DFT results

Q: What does r²SCAN with HSE06 band edges give for Co substituting for Ga (CoGa) in indium gallium zinc oxide in #160?
A: The (2+/+) level relative to the valence band maximum is 0.45 eV, the (2+/+) level's depth below the conduction band minimum is 2.56 eV, the (+/0) level relative to the valence band maximum is 1.18 eV, the (+/0) level's depth below the conduction band minimum is 1.83 eV, the (0/-) level relative to the valence band maximum is 2.49 eV and the (0/-) level's depth below the conduction band minimum is 0.52 eV.